{"formula": "KCuS", "sg": "Pnma", "xc": "r2SCAN+rVV10", "conventional cell volume (12 atoms) [Å³]": 343.2}
{"formula": "B3 beryllium selenide", "xc": "PET-OMAD-S+D3(BJ) (machine-learned potential)", "conventional cell volume (8 atoms) [Å³]": 130.8}
{"formula": "RhAuZn₂", "sg": "Pmmm, #47", "xc": "r²SCAN", "conventional cell volume (Z = 1) [Å³]": 57.52}
{"formula": "TiMoCo", "sg": "Ima2", "xc": "r2SCAN+rVV10", "cell volume V (Z = 4) [Å³]": 166.4}
{"formula": "ordered Sn₀.₂₅Ge₀.₇₅S", "sg": "Pmmm, #47", "xc": "PET-OMAD-S (machine-learned potential)", "unit-cell volume [Å³]": 161.5, "number of atoms in the cell": 8}
{"formula": "Ca₃AgV₄(PO₄)₈", "sg": "C2/m, #12", "xc": "r2SCAN+U", "cell volume V [Å³]": 1147, "number of atoms in the cell": 96}
{"formula": "CsMgPdF₆", "sg": "Imma, #74", "xc": "r²SCAN", "volume of the conventional unit cell (Z = 4) [Å³]": 578.5}
{"formula": "HgCdGeSiP₄", "sg": "I4̄, #82", "xc": "r2SCAN+rVV10", "unit-cell volume (16 atoms) [Å³]": 345.0}
{"formula": "ordered PbS₀.₂Te₀.₈", "sg": "Immm, #71", "xc": "SevenNet-l3i5 (machine-learned potential)", "cell volume V [Å³]": 673.2, "number of atoms in the cell": 20, "volume per atom [Å³]": 33.66}
{"formula": "antifluorite disodium selenide", "sg": "Fm3̄m, #225", "xc": "MACE-MPA-0 (machine-learned potential)", "cell volume V (Z = 4) [Å³]": 320.5}
{"formula": "TiTa5", "sg": "C2/m", "xc": "HSE06", "conventional cell volume (Z = 2) [Å³]": 215.2}
{"formula": "Si₃Ge₇", "sg": "R3m, #160", "xc": "r²SCAN", "cell volume V (hexagonal axes) [Å³]": 657.9, "number of formula units Z": 3}
{"formula": "NbSnSe₄", "sg": "P3̄m1, #164", "xc": "PBE+D3(BJ)", "volume of the unit cell [Å³]": 138.8, "number of atoms in the cell": 6}
{"formula": "blythite (Mn₅Si₃O₁₂)", "xc": "r2SCAN+rVV10", "volume of the unit cell (160 atoms) [Å³]": 1630, "volume per atom [Å³]": 10.19}
{"formula": "Na3Cu2AuC6", "sg": "C2/m", "xc": "HSE06", "cell volume V [Å³]": 432.5, "number of atoms in the cell": 24, "volume per atom [Å³]": 18.02}
{"formula": "Hg₂MoWO₈", "sg": "C2, #5", "xc": "CHGNet 0.3.0 (machine-learned potential)", "unit cell volume [Å³]": 351.5, "number of atoms in the cell": 24}
{"formula": "wakefieldite (yttrium vanadate)", "xc": "PET-OMAD-S (machine-learned potential)", "cell volume V (24 atoms) [Å³]": 315.2}
{"formula": "CsYS₂", "sg": "R3̄m, #166", "xc": "PBEsol+U", "volume of the conventional unit cell (hexagonal axes, Z = 3) [Å³]": 335.8}
{"formula": "PbBi₂O₄", "sg": "C2/m, #12", "xc": "r2SCAN+rVV10", "remark": "doubtful: it relaxed to a cell whose proportions differ from the given one's by over 8%", "volume of the unit cell [Å³]": 240.9, "number of atoms in the cell": 14, "volume per atom [Å³]": 17.21}
{"formula": "HfV2Al2In2", "sg": "Imm2", "xc": "PBEsol", "unit-cell volume (Z = 2) [Å³]": 238.8}
{"formula": "KTiMnH₇", "sg": "C2/m, #12", "xc": "PBE", "unit cell volume (Z = 4) [Å³]": 365.2}
{"formula": "WSeO6", "sg": "P4mm", "xc": "PBEsol", "conventional cell volume (8 atoms) [Å³]": 104.0, "volume per atom [Å³]": 12.99}
{"formula": "Hf₂Ni₃Cu₄Cd₂Zn", "sg": "Cmc2₁, #36", "xc": "r2SCAN+rVV10", "unit cell volume [Å³]": 660.5, "number of atoms in the cell": 48}
{"formula": "AlSnSeS", "sg": "Ima2", "xc": "PBEsol", "cell volume V [Å³]": 386.8, "number of atoms in the cell": 16}